Computed values

Compound; Space group; Functional; Result
H1 I1 Rb2 Te1; R3m; r²SCAN+rVV10; "volume of the conventional unit cell (hexagonal axes) 597.8 Å³; number of formula units Z 3"
Ge8 Pb3 Sn1; Cm; r²SCAN; "volume of the conventional unit cell 671.7 Å³; number of formula units Z 2"
hexagonal Bi₂Ge₂Te₅; P3̄m1; r²SCAN+rVV10; "volume of the conventional unit cell 279.5 Å³; number of atoms in the cell 9"
In9Al2GaAs12; Cm; GGA-PBE; volume of the conventional unit cell (Z = 2) 1349 Å³